{"compound": "rhombohedral MgB9N", "space_group": "R-3m", "method": "DFT (r2SCAN)", "Frohlich mass (hole) [m_e]": 1.3, "Frohlich mass (electron) [m_e]": 0.44}
{"compound": "Ga3AlSb4", "space_group": "P-43m", "method": "DFT (r2SCAN)", "Frohlich mass (hole) [m_e]": 0.31, "Frohlich mass (electron) [m_e]": 0.15}